Calculated properties

- Ti4AuC2Sb in P-6m2, No. 187: r2SCAN meta-GGA calculated VBM–CBM gap 0.00 eV
- MgCuP in Pnma, No. 62, Cu_Mg defect, in the growth that favours it most: r2SCAN with HSE06 band edges defect formation energy E^f for a mid-gap Fermi level 0.55 eV
- Na2TeO4 in Pbcn, No. 60: r2SCAN meta-GGA rms vibrational amplitude of O in the a direction at 298 K 0.104 Å, b-axis RMS displacement of O at 298 K 0.098 Å, O c-axis RMS displacement at 298 K 0.090 Å
- Ca2SnGeTe4 in Cm: r2SCAN meta-GGA bulk modulus B 33 GPa